Computed values

Fr₂CaBr₂Cl₂ (space group I4/mmm)
functional: r²SCAN+rVV10
field gradient Vzz (Fr): -0.146 ×10²¹ V/m²
field gradient's asymmetry (Fr): 0.00
field gradient Vzz (Ca): 0.24 ×10²¹ V/m²
field gradient's asymmetry (Ca): 0.00
quadrupole coupling size (Ca): 0.237 MHz
highest NQR line (Ca): 0.051 MHz

CaGaTeO5 (space group C2/c)
functional: r2SCAN meta-GGA
interband ε2 (3 eV): 0.23
interband ε2 (5 eV): 1.3

K₂ScSbSe₄ (space group R3̄m)
functional: r²SCAN+rVV10
net magnetic moment: 0.00 μB per atom

Ti₆ZnSb₂ (space group P6̄2m)
functional: r2SCAN meta-GGA
states at the Fermi level per eV per atom of its element (Ti 3d): 0.93
states at the Fermi level per eV per atom of its element (Zn 3d): 0.046
states at the Fermi level per eV per atom of its element (Sb 5s): 0.004
states at the Fermi level per eV per atom of its element (Sb 5p): 0.045

Ag₃Au₃Al₂ (space group P6̄2m)
functional: r2SCAN meta-GGA
interband ε2 (3 eV): 8.9
interband ε2 (5 eV): 4.0

VW6O12 (space group R3), temperature: 300, grain: 50
functional: r2SCAN meta-GGA
remark: without scattering by spins
lattice thermal conductivity in its best direction at 300 K by the Boltzmann equation in r2SCAN: 20.32 W/(m K)
mean lattice thermal conductivity with one isotope of each element at 300 K by the Boltzmann equation in r2SCAN: 14.25 W/(m K)
lattice thermal conductivity along a at 300 K by the Boltzmann equation in r2SCAN: 11.14 W/(m K)
lattice thermal conductivity along b at 300 K by the Boltzmann equation in r2SCAN: 11.14 W/(m K)
lattice thermal conductivity along c at 300 K by the Boltzmann equation in r2SCAN: 20.32 W/(m K)

KLiSb₂Se₄ (space group Cmcm)
functional: r²SCAN+rVV10
formation energy: -0.73 eV per atom

Ti₃AlO (space group Cmcm)
functional: r2SCAN meta-GGA
mean Bader basin volume (Ti): 12.3 Å³
mean Bader basin volume (Al): 21.8 Å³
mean Bader basin volume (O): 9.9 Å³